DFT-r2SCAN predicts that AgAuPdSn (No. 156) has a density of states within about 0.2 eV of the Fermi level of 0.314 states/eV per atom and a mean Fermi velocity of 7.535 10⁵ m/s.
BEEF-vdW predicts that Ca2Pt2Cd (Immm) has a density of states within about 0.2 eV of the Fermi level of 0.418 states/eV per atom.
DFT-r2SCAN gives a (0001)-oriented surface of Fe₃Pt (No. 194) (thickness t = 6.4 Å) a density of states within about 0.2 eV of the Fermi level of 1.031 states/eV per atom, a spin polarisation near the Fermi level of -80.80 % and a largest spin moment on one atom of 3.149 μB.
DFT-r2SCAN gives Ti₃Ga₄ (No. 71) (+2% strain along the [100] axis, no transverse cell relaxation) a density of states within about 0.2 eV of the Fermi level of 0.506 states/eV per atom, an energy relative to the unstrained cell of 2.684 meV/atom and a uniaxial stress, positive in tension of 3.212 GPa.
DFT-HSE06 predicts that TiPt₂In (No. 123) has a density of states within about 0.2 eV of the Fermi level of 0.549 states/eV per atom and a mean Fermi velocity of 4.062 10⁵ m/s.
r²SCAN+SOC gives Au₂Al (No. 225) a density of states within about 0.2 eV of the Fermi level of 0.329 states/eV per atom and a mean Fermi velocity of 12.89 10⁵ m/s.
r²SCAN+rVV10 gives Fe₃Co₄Ge (No. 123) (external pressure of 8 GPa) a density of states within about 0.2 eV of the Fermi level of 0.310 states/eV per atom, a spin polarisation near the Fermi level of -3.32 % and a largest spin moment on one atom of 3.118 μB.
TPSS gives Fe₂Co₂Ni (No. 160) a density of states within about 0.2 eV of the Fermi level of 0.896 states/eV per atom, a spin polarisation near the Fermi level of -52.66 % and a largest spin moment on one atom of 2.476 μB.
AM05 predicts that a (1 1 0)-oriented surface of Ag₂Al (No. 129) (thickness t = 8.1 Å) (remark: doubtful) has a density of states within about 0.2 eV of the Fermi level of 0.347 states/eV per atom.
DFT-PBEsol gives Zr₃Cr₂N₅ (No. 12) a density of states within about 0.2 eV of the Fermi level of 0.304 states/eV per atom, a spin polarisation near the Fermi level of -39.45 %, a shear modulus (Hill average) of 145.1 GPa, a Young's modulus (Hill average) of 366.0 GPa, a largest spin moment on one atom of 1.892 μB and a Poisson's ratio (Hill average) of 0.261.
DFT-r2SCAN gives KAsNb₂O₆ (No. 38) (external pressure of 6 GPa) a density of states within about 0.2 eV of the Fermi level of 0.397 states/eV per atom.
MS-PBEl gives a (1 0 0)-oriented surface of ThNiSi (No. 109) (thickness t = 8.1 Å) a density of states within about 0.2 eV of the Fermi level of 0.785 states/eV per atom.
LAK predicts that HfPdAgCd (No. 216) has a density of states within about 0.2 eV of the Fermi level of 0.626 states/eV per atom and a mean Fermi velocity of 4.881 10⁵ m/s.
rSCAN gives ScAlGe (No. 63) a density of states within about 0.2 eV of the Fermi level of 0.290 states/eV per atom.
DFT-PBEsol predicts that NbPd₂Al (No. 123) (external pressure of 2 GPa) has a density of states within about 0.2 eV of the Fermi level of 0.587 states/eV per atom and a mean Fermi velocity of 4.747 10⁵ m/s.
vdW-DF3-opt2 predicts that GeSi8C (R3m) has a density of states within about 0.2 eV of the Fermi level of 0.075 states/eV per atom.